hexagonal SrCa2O6 (P63/mmc); r2SCAN meta-GGA; volume of the conventional unit cell (18 atoms) 270.4 Å³
tetragonal Cd8Hg22GdLiS32 (P-42m); r2SCAN meta-GGA; volume of the unit cell (64 atoms) 1654 Å³; volume per atom 25.84 Å³